Computed values

Formula, Symmetry, Theory, Result
Ta6RuGa, "Pm-3, cubic", DFT (r2SCAN), cell volume V (8 atoms) 136.1 Å³
TaTi3Si4, "Pm, monoclinic", PET-OMAD-S (machine-learned potential), cell volume V (Z = 1) 116.7 Å³
Na6Ru3O10, "P1, triclinic", DFT (r2SCAN), cell volume V 228.0 Å³; number of formula units Z 1; volume per atom 12.00 Å³
Ge5SnN8, "R-3m, rhombohedral", DFT (PBEsol), cell volume V (hexagonal axes) 442.7 Å³; number of atoms in the cell 42